At the PBEsol level, Rb₂MgI₄ [I4/mmm, #139] shows a min. optical phonon freq. at Γ (imag. as negative) of 21.34 1/cm, a ⟨ε_∞⟩ of 3.443, an orientationally averaged refractive index in the long-wavelength limit of 1.856 and a birefringence (n_e − n_o) of -0.035.